Calculated properties

[HSEsol] NbCsI4Cl2 in I-4m2, No. 119: total magnetic moment = 0.00 μB per formula unit
[r2SCAN+rVV10] AgCuCa3 in Pmc21, No. 26: total magnetic moment = 0.00 μB per formula unit
[r2SCAN] Ca3Nb4O12Cl2 in C2/c: total magnetic moment = 0.00 μB per formula unit
[r2SCAN+rVV10] AlYO3 in R-3c, No. 167: total magnetic moment = 0.00 μB per formula unit
[r2SCAN+rVV10] Ga2GeTe4 in P212121, No. 19: total magnetic moment = 0.00 μB per formula unit
[r2SCAN+U] CoZnAs2O7 in P21/c, No. 14: total magnetic moment = 0.00 μB per formula unit
[r2SCAN+rVV10] WHf2O7 in P-1, No. 2: total magnetic moment = 0.00 μB per formula unit
[r2SCAN+U] BaVSi2O7 in Cmcm: total magnetic moment = 0.00 μB per formula unit